Simulation summary

* Ti₂Br₅F (#38): rVV10 cell volume V (Z = 2) 432.8 Å³
* orthorhombic silicon diarsenide: r2SCAN+rVV10 cell volume V 558.5 Å³, number of formula units Z 8
* VMo5 (Cmmm): PET-OMAD-S (machine-learned potential) cell volume V 179.1 Å³, number of atoms in the cell 12
* CrCoSe2 (P-31m): DFT (r2SCAN) (remark: doubtful) cell volume V (12 atoms) 205.0 Å³
* Cs₂CdSnBr₆ (#225): PBEsol+D3 cell volume V (40 atoms) 1395 Å³
* InSeBr (indium selenobromide) (#11): r2SCAN+D3(BJ) cell volume V (Z = 2) 170.1 Å³
* WReS4 (P-3m1): PBE+D3(BJ) cell volume V (12 atoms) 205.8 Å³
* AlGe₂Sb (#122): DFT (PBEsol) cell volume V (16 atoms) 420.5 Å³
* ReSSe (#187): DFT-LDA cell volume V (6 atoms) 104.3 Å³
* Hf5P5O2 (C2/m): DFT (PBE) cell volume V 401.1 Å³, number of formula units Z 2, volume per atom 16.71 Å³
* VAu₂ (#63): HSEsol cell volume V 196.8 Å³, number of atoms in the cell 12
* Na₂NiSi₁₇ (#74): hybrid DFT (HSE06) cell volume V (Z = 4) 1580 Å³